Calculated properties

crystal & space group & functional & ρλ product along the least favorable axis [×10⁻¹⁶ Ω m²] \\
\hline
AuZn11In & C2/m & r2SCAN & 12.1 \\